First-principles data

Calculations on PbSiCSn (space group P3m1) with DFT-LDA yield a volume of the unit cell of 158.3 Å³ and a number of atoms in the cell of 8.

Calculations on orthorhombic Na2ZnSe2 (space group Ibam, No. 72) with PET-OMat-S+D3(BJ) (machine-learned potential) yield a volume of the unit cell (Z = 4) of 457.0 Å³.